According to HSE06 hybrid DFT, RaTaNbSe4 (space group No. 6) has a total magnetic moment per formula unit of 0.00 μB.
According to DFT (PBE), LiVAsO5 (space group Pnma) (remark: other calculations of this phase find no net moment) has a total magnetic moment per formula unit of 1.00 μB.
At the r2SCAN meta-GGA level, CrSbSe (space group P213) shows a total magnetic moment per formula unit of 3.0 μB.
At the HSE06 hybrid DFT level, Ni4MnO5 (space group R-3m) shows a total magnetic moment per formula unit of 0.00 μB.
At the WC level, Mn4NiIn5 (space group P4/mmm) (remark: another spin order may be lower) shows a total magnetic moment per formula unit of 13.24 μB.
At the r2SCAN meta-GGA level, Y2CuTiS5 (space group No. 36) shows a total magnetic moment per formula unit of 0.00 μB.
At the PBE+U level, KMn11O17 (space group No. 160) (remark: another spin order may be lower) shows a total magnetic moment per formula unit of 43.99 μB.
At the r2SCAN meta-GGA level, MgHg2CdS4 (space group No. 115) shows a total magnetic moment per formula unit of 0.00 μB.
At the AM05 level, grattarolaite (Fe3PO7) (remark: not the ground state) shows a total magnetic moment per formula unit of 14.95 μB.
At the r2SCAN meta-GGA level, MgInAlS4 (space group No. 82) shows a total magnetic moment per formula unit of 0.00 μB.
According to r2SCAN meta-GGA, Sr5Bi2O2 (space group No. 123) has a total magnetic moment per formula unit of 0.00 μB.
According to HSE06 hybrid DFT, Cs2Li2SeS (space group No. 11) has a total magnetic moment per formula unit of 0.00 μB.